Simulation summary

Within Hartree-Fock, PbCd2ZnSe4 (P1) (P1 order with 58% unlike pairs) (remark: doubtful: it includes the strain energy of another functional's geometry) is found to have an energy relative to the Cm order with 46% unlike pairs of 4.486 meV/atom.